Calculated properties

Q: What does DFT (r2SCAN) give for BaLaRu2O6 (space group R32, rhombohedral)?
A: The unit cell volume (hexagonal axes, 30 atoms) is 380.7 Å³ and the volume per atom is 12.69 Å³.

Task: estimate the vdW-DF3-opt2 result for SiF4 (space group I-43m).
Answer: unit cell volume 152.1 Å³ and number of formula units Z 2

Task: estimate the DFT (r2SCAN) result for Ag5(AsO4)Se (space group P4/nmm, tetragonal).
Answer: unit cell volume (Z = 2) 359.5 Å³

Task: estimate the r2SCAN+U result for K3FeO2(O2) (space group C2/c, monoclinic).
Answer: unit cell volume (32 atoms) 572.2 Å³ and volume per atom 17.88 Å³

Q: What does DFT (PBE) give for V5Ni4P4 (space group I4/m, tetragonal)?
A: The unit cell volume is 309.1 Å³ and the number of formula units Z is 2.

Q: What does DFT (LDA) give for BaZnO2 (space group Pna2_1, orthorhombic)?
A: The unit cell volume (Z = 4) is 261.2 Å³.

Task: estimate the DFT (PBEsol) result for Mo2B3 (space group Cmcm, orthorhombic).
Answer: unit cell volume (Z = 4) 184.8 Å³

Task: estimate the DFT (r2SCAN) result for AgCu2TaTe2S2 (space group I-4m2).
Answer: unit cell volume (32 atoms) 829.1 Å³